Y8P3Te3Se (space group R-3m) / r2SCAN+rVV10 / occupied Te 5p band center relative to the Fermi level: -4.08 eV / number of 4p electrons per selenium atom in filled states: 4.6 / occupied Se 4p band center relative to the Fermi level: -4.87 eV
yttrium manganese iron phosphide YMnFeP2 (space group I-4m2) / DFT-r2SCAN / occupied P 3p band center relative to the Fermi level: -5.02 eV
cobalt plutonium iodide Co2PuI8 (space group P-1) / r2SCAN+U+rVV10 / occupied I 5p band center relative to the Fermi level: -1.93 eV
BiLa4SbTe2 (space group P2/m) / r2SCAN+rVV10 / occupied Bi 6p band center relative to the Fermi level: -2.33 eV / number of 5s electrons per antimony atom in filled states: 1.5 / occupied Sb 5s band center relative to the Fermi level: -9.31 eV / number of 5p electrons per antimony atom in filled states: 3.7 / occupied Sb 5p band center relative to the Fermi level: -2.46 eV / number of 5s electrons per tellurium atom in filled states: 1.6